When MgIrNbO6 [P42nm] is calculated with hybrid DFT (HSE06), the maximum magnitude of the atomic-sphere moment μ(Ir) is 0.86 μB and the maximum magnitude of the atomic-sphere moment μ(O) is 0.15 μB. We ran r2SCAN+rVV10 on BaBi<sub>4</sub>In<sub>3</sub> [C2/m, No. 12] and found that its elastic constant C<sub>46</sub> is 2.0 GPa.